We ran DFT (PBEsol) on InGeP [P63mc] (-4.5% biaxial strain in the (11-20) plane) and found that its volume is 20.3 Å³/atom.